Computed values

Calculations on NdTbO₂(CN₂) (P3m1) with r²SCAN yield a ΔEf of -2.3 eV/atom. With r²SCAN+rVV10, we obtain for C14H9ClF2O2S (P-1) a Cl NQCC (absolute value) of 69.1 MHz and a frequency of the uppermost Cl NQR line of 34.6 MHz.